With r²SCAN+U, we obtain for beta-CrPO4 a net magnetic moment of 0.00 μB/atom. Calculations on ZnCr2O4 in Fd-3m with r²SCAN+U yield a net magnetic moment of 0.00 μB/atom. Calculations on orthorhombic CuGeO3 in Pmma with BLYP (remark: it relaxed far from the starting structure; in its own antiferromagnetic order) yield a net magnetic moment of 0.00 μB/atom. Calculations on ordered Hf0.8Ti0.2Zn in #123 with r2SCAN yield a net magnetic moment of 0.00 μB/atom. With HSEsol, we obtain for Sr2La2NiO7 in #5 a net magnetic moment of 0.00 μB/atom. With rev-vdW-DF2, we obtain for Sb2O2ClF in #2 a net magnetic moment of 0.00 μB/atom. Calculations on MnNi14Sb in P4/mmm with r2SCAN yield a net magnetic moment of 0.76 μB/atom. With LDA, we obtain for Cr4Te5Se3 in R3 a net magnetic moment of 0.85 μB/atom. With r2SCAN, we obtain for covellite CuS in P63/mmc a net magnetic moment of 0.00 μB/atom. With r²SCAN+U, we obtain for Ba4NiSbO8 in #65 a net magnetic moment of 0.00 μB/atom. With r2SCAN, we obtain for MgInAlS4 in #82 a net magnetic moment of 0.00 μB/atom. Calculations on Co4Ni8CuZn3 in #221 with r2SCAN yield a net magnetic moment of 0.68 μB/atom. Calculations on ordered VS1.25Te0.75 in #156 with BEEF-vdW yield a net magnetic moment of 0.33 μB/atom. With r²SCAN+U, we obtain for RaCrF4 in I4/mcm a net magnetic moment of 0.00 μB/atom. With r2SCAN, we obtain for Co3Pt in #123 a net magnetic moment of 1.54 μB/atom. With r2SCAN, we obtain for DyScHg2 in Fm-3m (remark: 4f moments left out) a net magnetic moment of 0.00 μB/atom.